DFT results

Within PBEsol + spin-orbit coupling, L12 LaPb$_3$ is found to have a temperature coefficient of resistivity at 300 K of 0.34 % per K, an electrical resistivity at 77 K of 9.6 micro-ohm cm, a 300 K resistivity of a 8 nm line along the most conductive of the three axes of 59 micro-ohm cm, an electronic mean free path λ at T = 300 K weighted by contribution to the current of 3.6 nm, a τ$_{Drude}$ (300 K) of 4.6 fs and an electronic thermal conductivity from the Wiedemann–Franz law at 300 K of 17 W/m-K.
Within DFT (r2SCAN), rhombohedral Zr$_5$C$_3$As$_2$ in R$\bar{3}$m, rhombohedral is found to have a temperature coefficient of resistivity at 300 K of 0.42 % per K, an electrical resistivity at 77 K of 3.3 micro-ohm cm, a 300 K resistivity of a 8 nm line along the most conductive of the three axes of 36 micro-ohm cm, an electronic mean free path λ at T = 300 K weighted by contribution to the current of 4.8 nm, a τ$_{Drude}$ (300 K) of 8.7 fs and an electronic thermal conductivity from the Wiedemann–Franz law at 300 K of 21 W/m-K.
SrNi2Ge2 in I4/mmm was studied in DFT (r2SCAN), where its temperature coefficient of resistivity at 300 K equals 0.34 % per K, its electrical resistivity at 77 K equals 8.5 micro-ohm cm, its 300 K resistivity of a 8 nm line along the most conductive of the three axes equals 50 micro-ohm cm, its electronic mean free path λ at T = 300 K weighted by contribution to the current equals 3.3 nm, its τ$_{Drude}$ (300 K) equals 4.7 fs and its electronic thermal conductivity from the Wiedemann–Franz law at 300 K equals 19 W/m-K.
orthorhombic Cu$_3$Ag intermetallic in Pmma, orthorhombic was studied in DFT (r2SCAN), where its temperature coefficient of resistivity at 300 K equals 0.36 % per K, its electrical resistivity at 77 K equals 0.40 micro-ohm cm, its 300 K resistivity of a 8 nm line along the most conductive of the three axes equals 11 micro-ohm cm, its electronic mean free path λ at T = 300 K weighted by contribution to the current equals 34 nm, its τ$_{Drude}$ (300 K) equals 28 fs and its electronic thermal conductivity from the Wiedemann–Franz law at 300 K equals 310 W/m-K.